Computed values

At the HSE06 level, CoIrPt4 (space group C2/m) (remark: doubtful) shows a unit cell volume of 176.0 Å³ and a number of atoms in the cell of 12.